At the MACE-MPA-0 (machine-learned potential) level, the iron cobalt boride Fe$_{3}$CoB$_{4}$ in Imm2 shows a unit-cell volume of 124.3 Å³ and a number of atoms in the cell of 16.